Calculated properties

[r2SCAN meta-GGA] rhombohedral SnHgS₂ (space group R3̄m): unit cell volume (hexagonal axes, 12 atoms) = 317.5 Å³
[DFT (PBEsol)] monoclinic TaCu₆Ni₂ (space group C2/m): conventional cell volume (18 atoms) = 212.8 Å³
[r2SCAN+rVV10] tetragonal CsAu₂Bi (space group P4/nmm): unit-cell volume = 273.0 Å³, number of atoms in the cell = 8
[r2SCAN+rVV10] monoclinic NaPtBr₅ (space group C2/c): unit cell volume = 775.0 Å³, number of atoms in the cell = 28
[DFT (PBE)] orthorhombic CrB (chromium monoboride) (space group Cmcm): volume of the conventional unit cell (Z = 4) = 66.75 Å³, volume per atom = 8.343 Å³
[r2SCAN+rVV10] monoclinic NiFeAl₂S₅ (space group C2): cell volume (Z = 4) = 712.8 Å³
[PET-OMat-S (machine-learned potential)] orthorhombic SnSSe (space group Imma): volume of the conventional unit cell (Z = 8) = 625.2 Å³
[DFT (PBEsol)] tetragonal Mg₂YSi₂ (space group P4/mmm): cell volume = 98.59 Å³, number of formula units Z = 1, volume per atom = 19.72 Å³